orthorhombic VRbOF3 in Pbam; hybrid DFT (HSE06); electronic permittivity: 2.28; refractive index: 1.51; birefringence: 0.070; reflectance below the gap: 0.041; electronic polarisability: 6.92 Å³ per formula unit
monoclinic CaMgAsO4F in C2/c; hybrid DFT (HSE06); electronic permittivity: 2.73; refractive index: 1.65; birefringence: 0.033; reflectance below the gap: 0.060; electronic polarisability: 8.47 Å³ per formula unit; vs lab value: refractive index = 1.66 (tilasite, single crystal, at 589 nm, single listed index)
tetragonal C24H20BRb in I-42m; r²SCAN and r²SCAN+rVV10; electronic permittivity: 2.73; ionic permittivity: 0.22; refractive index: 1.65; birefringence: 0.017; reflectance below the gap: 0.060; electronic polarisability: 42.2 Å³ per formula unit
rhombohedral Sc(HCO2)3 in R-3c; r²SCAN and r²SCAN+rVV10; electronic permittivity: 2.72; ionic permittivity: 2.97; refractive index: 1.65; birefringence: 0.274; reflectance below the gap: 0.060; electronic polarisability: 12.2 Å³ per formula unit